Ni12 Sc1 Sn3 (No. 123) by r2SCAN -> ωp 2.20 eV, root mean square (RMS) electron velocity on the Fermi surface 2.04 ×10⁵ m/s, interconnect figure of merit ρλ 25.1 ×10⁻¹⁶ Ω m², plasma frequency along the direction where it is lowest 1.69 eV, plasma frequency along the direction where it is highest 2.41 eV, resistivity × MFP along the best axis 20.7 ×10⁻¹⁶ Ω m²